[hybrid DFT (HSE06)] La2AlPb (space group Amm2, orthorhombic): lowest zone-center optical phonon frequency (negative if imaginary) = 76.58 cm-1